Calculated properties

GdCr2Si2C (space group P4/mmm) / DFT-r2SCAN / mass density 6.49 g/cm3 / energy of cohesion 5.10 eV per atom / Fermi-level density of states 0.43 per eV per atom
ZnLiGe (space group P-6m2, #187) / DFT-r2SCAN / mass density 5.00 g/cm3 / formation energy with respect to competing phases -9 meV per atom / Fermi-level density of states 0.17 per eV per atom